Zr2Nb4Mn7 (R-3m), (01-15) slab, spin polarization neglected by DFT (PBEsol) -> surface energy 3.00 J/m²